Simulation summary

Task: estimate the HSE06 result for Sn2NiZnY [I-4m2, #119].
Answer: unit cell volume 205.4 Å³ and number of formula units Z 2

Task: estimate the PBEsol result for Zn4Au4InMgBa2 [C2/m, #12].
Answer: conventional cell volume (24 atoms) 531.3 Å³

Q: What does PBEsol give for AlMnRuZr [F-43m, #216]?
A: The volume of the conventional unit cell (Z = 4) is 236.1 Å³.

Q: What does r2SCAN give for AlGaPt2La [I-4m2, #119]?
A: The volume of the conventional unit cell (Z = 2) is 197.5 Å³.